Computed values

## ordered HgS0.75Se0.25 (space group Cm, monoclinic)
Stillinger-Weber (force field) results
lowest zone-centre optic mode frequency (negative when imaginary): 51.58 1/cm